Within HSE06 hybrid DFT, the Si_Al defect in Ba2YAlSe5 (P-1) is found to have a transition level above valence band (+1/0) of 2.48 eV and a transition level below conduction band (+1/0) of 0.05 eV.
The Li_Cd defect in BeCdSi2P4 (I-4) was studied in HSE06 hybrid DFT, where its transition level above valence band (0/-1) equals 0.05 eV and its transition level below conduction band (0/-1) equals 2.01 eV.